Calculated properties

compound  functional  remark  electron barrier [eV]  hole barrier [eV]
body-centered cubic Nb(110)/rhombohedral CaPdF₆(011̄2) contact  r2SCAN+rVV10 with HSE06 band edges  this method failed a lab check: a barrier's change between two metals on one substrate  1.46  2.98
A15 Cr₃Si(110)/cubic ZnS(110) contact  r2SCAN+rVV10 with HSE06 band edges  this method failed a lab check: a barrier's change between two metals on one substrate  1.21  2.19
cubic TmAu(110)/trirutile MgSb₂O₆(001) contact  r2SCAN+rVV10 with HSE06 band edges  this method failed a lab check: a barrier's change between two metals on one substrate; 4f levels left out  0.195  3.08
monolayer SnSe on Os(10-10)  r2SCAN+rVV10 with HSE06 band edges  the sheet didn't stay whole; this method failed a lab check: a barrier's change between two contacts, against spectra  0.639  0.906
Ru2Si on CdZnTe2(110)  r2SCAN with HSE06 band edges  this method failed a lab check: a barrier's change between two contacts on one III–V crystal; this method failed a lab check: a barrier's change between two nitrides or other such compounds on Si or Ge  0.592  0.885
interface between C54 TiSi₂(010) and Si(001)  HSE06  an idealized interface; the same calculation in r2SCAN failed its lab check  0.38  0.77
P4/mmm TiAl(110) on F-43m GaAs(100)  r2SCAN+rVV10 with HSE06 band edges  this method failed a lab check: a barrier's change between two metals on one substrate  1.15  0.156
amorphous Hf0.5Si0.5O1.22N0.52 on Si  r2SCAN with hybrid band edges  a learned potential made the glass; this method failed its lab check  1.507  2.865
a-Si₀.₉Hf₀.₁O₂/SiGe interface  r2SCAN with hybrid band edges  a learned potential made the glass; this method failed its lab check  3.207  5.045
orthorhombic Ni₂Si(001)/trigonal SnSe₂(0001) contact  r2SCAN+rVV10 with HSE06 band edges  this method failed a lab check: a barrier's change between two metals on one substrate  0.298  0.971
Cmcm Zr3AlN(001) on P63mc AlN(10-10)  r2SCAN+rVV10 with HSE06 band edges  this method failed a lab check: a barrier's change between two metals on one substrate  2.46  3.19
fcc Cu(100)/cubic RuS₂(100) contact  r2SCAN+rVV10 with HSE06 band edges  this method failed a lab check: a barrier's change between two metals on one substrate  0.170  1.58
cubic MgPd(110)/CrVO4-type InVO₄(001) contact  r2SCAN+rVV10 with HSE06 band edges  this method failed a lab check: a barrier's change between two metals on one substrate  0.99  3.66
AlGaAs₂(001)–WN interface  r2SCAN with HSE06 band edges  this method failed its lab check  0.62  1.12
CsCl-type TiRe(100)/cubic CoO(100) contact  r2SCAN+rVV10 with HSE06 band edges  this method failed a lab check: a barrier's change between two metals on one substrate  2.07  1.54
cubic Laves phase YNi₂(100)/cubic CaS(100) contact  r2SCAN+rVV10 with HSE06 band edges  this method failed a lab check: a barrier's change between two metals on one substrate  0.43  2.96